{"compound": "Rb2(NO2)I", "space_group": "Cm", "method": "r²SCAN+rVV10", "volume of the unit cell (12 atoms) [Å³]": 354.5}
{"compound": "CaUF6", "space_group": "P21/m", "method": "r²SCAN+U", "volume of the unit cell (16 atoms) [Å³]": 205.9}
{"compound": "orthorhombic Ni-Ru compound Ni5Ru", "space_group": "Cmmm, orthorhombic", "method": "r2SCAN", "volume of the unit cell [Å³]": 135.0, "number of formula units Z": 2}
{"compound": "SrLuAuSTe2", "space_group": "Cmcm", "method": "PET-OMAD-S+D3(BJ) (machine-learned potential)", "volume of the unit cell [Å³]": 590.0, "number of formula units Z": 4, "volume per atom [Å³]": 24.58}
{"compound": "orthorhombic Ca-Pd-Zn compound Ca2Pd2Zn", "space_group": "Immm, orthorhombic", "method": "PBEsol", "volume of the unit cell [Å³]": 206.9, "number of formula units Z": 2}
{"compound": "orthorhombic Sr-Ca-Zn-Bi compound SrCaZnBi2", "space_group": "Cmc21, orthorhombic", "method": "r2SCAN", "volume of the unit cell (20 atoms) [Å³]": 627.9}
{"compound": "cubic magnesium lanthanum oxide MgLa3O", "space_group": "Pm-3m, cubic", "method": "vdW-DF2", "volume of the unit cell (Z = 1) [Å³]": 143.9}
{"compound": "hexagonal Re-Ir compound ReIr3", "space_group": "P63/mmc, hexagonal", "method": "HSE06", "volume of the unit cell [Å³]": 112.3, "number of atoms in the cell": 8}